Calculated properties

Formula & Symmetry & Method & Result \\
\hline
orthorhombic Be1 Cd3 Se2 Te2 & Pmm2 & PET-OMat-S+D3(BJ) (machine-learned potential) & unit-cell volume 224.9 Å³; number of formula units Z 1; volume per atom 28.12 Å³ \\
AgZnSH & R-3m & optB88-vdW & unit-cell volume (hexagonal axes, 24 atoms) 377.5 Å³ \\
triclinic Ag3 Cu3 P2 S8 & P1 & DFT (r2SCAN) & unit-cell volume (Z = 1) 307.0 Å³ \\
cubic C1 Mg1 Y3 & Pm-3m & SevenNet-0 (machine-learned potential) & unit-cell volume (Z = 1) 123.4 Å³ \\
C10H13N5OS & C2 & r2SCAN+rVV10 & unit-cell volume (120 atoms) 1084 Å³ \\
CsCa(OH)3 & P63/m & DFT (r2SCAN) & unit-cell volume (16 atoms) 218.9 Å³ \\
hexagonal Ag1 Ga1 S2 & P-6m2 & DFT (LDA) & unit-cell volume 171.4 Å³; number of formula units Z 2; volume per atom 21.42 Å³ \\
tetragonal Ag1 Al9 Cu1 Ir1 & P4mm & DFT (PBEsol) & unit-cell volume 181.3 Å³; number of formula units Z 1 \\
trigonal In4 N1 P2 Sb1 & P3m1 & PET-OMat-S (machine-learned potential) & unit-cell volume 206.5 Å³; number of atoms in the cell 8 \\
monoclinic Pb4 Se1 Sn2 Te5 & C2/m & hybrid DFT (HSE06) & unit-cell volume 788.0 Å³; number of formula units Z 2 \\
delafossite AuAlO2 & R-3m & DFT (r2SCAN) & unit-cell volume (hexagonal axes) 133.6 Å³; number of formula units Z 3 \\
monoclinic Ge3 Si1 Ti2 & C2 & PET-OMAD-S (machine-learned potential) & unit-cell volume 180.6 Å³; number of formula units Z 2 \\